Calculated properties

[r²SCAN+rVV10] In2GaSe4 (I-42m): perceptual lightness L* = 53, CIELAB a* = -1, yellowness (b*) = -6, CIE 1976 a,b chroma = 6
[PET-OMat-S+D3(BJ) (machine-learned potential)] Y2In2Se5S (Cm), -4.5% strain along [001], no Poisson relaxation: lowest optical-branch frequency at the BZ center (negative for an imaginary mode) = 36.50 cm-1